DFT results

CsInTe3 [P21/c], compare: mixture by GGA-PBEsol -> volume calculated with the PBEsol functional 40.50 A^3/atom, PBEsol formation energy -0.532 eV per atom